DFT results

DFT-PBEsol gives zinc-blende CdTe (F-43m) a volume of the conventional unit cell (8 atoms) of 274.9 Å³.

DFT (r2SCAN) gives KHfTe2 (R3m) a conventional cell volume (hexagonal axes) of 373.8 Å³, a number of formula units Z of 3 and a volume per atom of 31.15 Å³.

MACE-MPA-0 (machine-learned potential) gives SrSnN2 (P4/nmm) a unit cell volume of 135.3 Å³ and a number of formula units Z of 2.

DFT-PBEsol gives HfBi2Sb (Cmc21, #36) a unit cell volume (Z = 4) of 414.7 Å³.

DFT (LDA) predicts that TaRu4Al3 (Pmmm, #47) has a conventional cell volume of 108.8 Å³ and a number of atoms in the cell of 8.

DFT-PBEsol predicts that AgAuInBS4 (I-4, #82) has a volume of the unit cell (Z = 2) of 311.4 Å³ and a volume per atom of 19.46 Å³.

PET-MAD-S 1.6 (machine-learned potential) gives orthorhombic CsAgCl2 a unit-cell volume of 479.8 Å³ and a number of atoms in the cell of 16.

DFT (r2SCAN) predicts that Sr2Al2SiO7 (P21, #4) has a cell volume (24 atoms) of 323.8 Å³.

PET-MAD-S 1.6+D3(BJ) (machine-learned potential) gives AsPN2Cl4 (Cm, #8) a unit-cell volume (Z = 2) of 375.6 Å³.

r²SCAN+SOC gives Hf2Ge (I4/mcm) a volume of the unit cell (Z = 4) of 229.9 Å³.

RPBE gives w-BN (P63mc) a conventional cell volume of 24.03 Å³ and a number of formula units Z of 2.

r²SCAN+rVV10 gives ordered Hg0.25Cd0.75Te (I-42m, #121) a unit-cell volume of 554.1 Å³ and a number of atoms in the cell of 16.

r²SCAN+rVV10 predicts that LiAuBr2 (R-3m, #166) has a unit cell volume (hexagonal axes, Z = 3) of 301.3 Å³.

DFT-PBE gives BiCrS3 (Cmcm, #63) a unit cell volume (Z = 4) of 400.6 Å³.

optPBE-vdW gives Ga2Al2AsBi3 (P3m1, #156) a volume of the unit cell of 249.8 Å³ and a number of formula units Z of 1.

DFT-PBEsol predicts that EuMg2Bi2 (P-3m1, #164) has a unit cell volume (5 atoms) of 150.3 Å³ and a volume per atom of 30.06 Å³.

DFT (r2SCAN) gives RbSCN (Cm) a unit-cell volume (Z = 2) of 223.6 Å³.

DFT (LDA) gives BiSbAs2O8 (Pm, #6) a unit-cell volume of 169.3 Å³ and a number of atoms in the cell of 12.

r²SCAN+rVV10 gives VS4I (P-1, #2) a cell volume of 299.4 Å³ and a number of formula units Z of 2.

PET-OMat-S (machine-learned potential) predicts that Ti2RuSi2 (P4/mbm) has a unit cell volume (Z = 2) of 147.0 Å³.

DFT-PBEsol predicts that Al4PAs2Sb (P-42m) has a unit cell volume of 190.0 Å³ and a number of formula units Z of 1.

PET-OMat-S (machine-learned potential) gives MgZrBi (P4/nmm, #129) a unit-cell volume of 150.3 Å³, a number of formula units Z of 2 and a volume per atom of 25.05 Å³.

r²SCAN+U gives Fe2Cr3O12 (Pbcn, #60) a cell volume V (68 atoms) of 996.2 Å³.

DFT (r2SCAN) gives MoOs3Al2 (P-3m1, #164) a volume of the conventional unit cell of 84.42 Å³ and a number of formula units Z of 1.

DFT-PBEsol gives ordered Ba0.25Sr0.75SiN2 (Cm, #8) a volume of the unit cell of 448.9 Å³, a number of atoms in the cell of 32 and a volume per atom of 14.03 Å³.

DFT (r2SCAN) predicts that Fe5Pd6Au (Immm, #71) has a volume of the conventional unit cell of 340.1 Å³, a number of formula units Z of 2 and a volume per atom of 14.17 Å³.

DFT-PBEsol gives ScAsSb (P4/nmm) a unit cell volume (6 atoms) of 131.1 Å³.

DFT (r2SCAN) predicts that CsNa2Au3Br6 (C2/m) has a cell volume V of 927.5 Å³ and a number of atoms in the cell of 24.

r²SCAN+U gives MnSO4 (Pmn21, #31) a unit cell volume (Z = 2) of 138.8 Å³.

DFT (r2SCAN) gives InMo3N5 (Cmcm, #63) a volume of the conventional unit cell of 804.2 Å³ and a number of atoms in the cell of 72.

DFT-PBEsol gives ordered AgAl0.5Ga0.5Se2 (I-4, #82) a volume of the unit cell (16 atoms) of 392.4 Å³.

DFT (r2SCAN) predicts that Ca6Sn2O (P-3m1, #164) has a cell volume of 237.3 Å³ and a number of atoms in the cell of 9.